Calculations on tetragonal NbPt6Ga (P4/mmm, #123) with r2SCAN yield a unit cell volume of 122.9 Å³ and a number of atoms in the cell of 8. With r2SCAN, we obtain for monoclinic Ta4BC (P2/m, #10) a unit cell volume (6 atoms) of 84.96 Å³. Calculations on tetragonal Ti2Mo2Pt (I4/mmm, #139) with PET-OMat-S (machine-learned potential) yield a unit cell volume (Z = 2) of 157.7 Å³. Calculations on trigonal B2NP (P3m1, #156) with PBE yield a unit cell volume of 35.44 Å³, a number of atoms in the cell of 4 and a volume per atom of 8.861 Å³. Calculations on monoclinic GeSi2O6 (C2, #5) with PBE yield a unit cell volume (18 atoms) of 245.8 Å³. Calculations on Ru3HgB (Pm-3m) with PBE yield a unit cell volume (5 atoms) of 71.22 Å³. With r2SCAN, we obtain for orthorhombic SrAuIn (Pnma, #62) a unit cell volume (12 atoms) of 315.4 Å³. With r2SCAN, we obtain for cubic YMgZn4 (F-43m, #216) a unit cell volume (Z = 4) of 421.7 Å³. With r2SCAN, we obtain for orthorhombic Ni4B3 a unit cell volume (28 atoms) of 229.9 Å³. With r2SCAN, we obtain for cubic Ca6SnS8 (Fm-3m, #225) a unit cell volume of 1456 Å³ and a number of atoms in the cell of 60. With r2SCAN, we obtain for trigonal ordered Ge0.5Si0.5O2 (P3121, #152) a unit cell volume of 235.3 Å³ and a number of atoms in the cell of 18. Calculations on monoclinic ErCl3 (C2/m, #12) with PBEsol yield a unit cell volume of 509.0 Å³ and a number of formula units Z of 4. With r2SCAN, we obtain for trigonal MnPd3Al2 (P-3m1, #164) a unit cell volume (Z = 2) of 173.6 Å³. Calculations on hexagonal Hf4SbAsP2 (P-6m2, #187) with r2SCAN yield a unit cell volume of 156.8 Å³ and a number of formula units Z of 1. Calculations on monoclinic CdSnO3 (C2/m, #12) with PBEsol yield a unit cell volume of 279.3 Å³ and a number of formula units Z of 4. Calculations on ZnV4O9 (P4/n) with r2SCAN+U yield a unit cell volume (Z = 2) of 339.1 Å³. With r2SCAN, we obtain for cubic Pb2HfTiO6 (Fm-3m, #225) a unit cell volume of 522.1 Å³ and a number of formula units Z of 4. With PBEsol, we obtain for rhombohedral CdAlAsSe (R3m, #160) a unit cell volume (hexagonal axes, 12 atoms) of 302.1 Å³ and a volume per atom of 25.18 Å³. With r2SCAN, we obtain for SrAu2Ga (P63/mmc) a unit cell volume (Z = 2) of 188.4 Å³ and a volume per atom of 23.55 Å³. Calculations on orthorhombic ZnGeN2 (Pna21) with r2SCAN yield a unit cell volume (Z = 4) of 182.2 Å³. Calculations on rhombohedral BiCuS2 (R-3m, #166) with HSE06 yield a unit cell volume (hexagonal axes) of 240.7 Å³ and a number of formula units Z of 3. With vdW-DF-cx, we obtain for LiGaTe2 (I4/mcm) a unit cell volume (16 atoms) of 417.7 Å³. Calculations on WVN2 (P-3m1) with PBE yield a unit cell volume (4 atoms) of 37.91 Å³. With HSE03, we obtain for PtPd2 (Cmcm) (remark: doubtful: it relaxed to a cell whose proportions differ from the given one's by over 8%) a unit cell volume (12 atoms) of 180.0 Å³. Calculations on orthorhombic BaCaPt2Sn4 (Amm2, #38) with r2SCAN yield a unit cell volume of 408.3 Å³ and a number of formula units Z of 2. With HSE06, we obtain for Zn3HgS3Te (Amm2) a unit cell volume (16 atoms) of 376.3 Å³. Calculations on trigonal GeTi2C2Sn (P3m1, #156) with PET-MAD-S 1.6 (machine-learned potential) yield a unit cell volume of 100.4 Å³, a number of formula units Z of 1 and a volume per atom of 16.73 Å³. With PBEsol, we obtain for tetragonal YSi2TaO8 (I-4m2, #119) a unit cell volume of 263.6 Å³, a number of atoms in the cell of 24 and a volume per atom of 10.98 Å³. With r2SCAN+rVV10, we obtain for monoclinic ZnGe2P2 (P2, #3) a unit cell volume of 1623 Å³ and a number of atoms in the cell of 80. With r2SCAN, we obtain for trigonal MgHf2Co2CuSb3 (P3m1, #156) a unit cell volume of 168.2 Å³ and a number of formula units Z of 1. Calculations on hexagonal RbAgS (P-6m2, #187) with MACE-MPA-0 (machine-learned potential) yield a unit cell volume (3 atoms) of 84.34 Å³ and a volume per atom of 28.11 Å³. With PBEsol, we obtain for tetragonal Ag5Cu4 (I4/mmm, #139) a unit cell volume (18 atoms) of 257.6 Å³.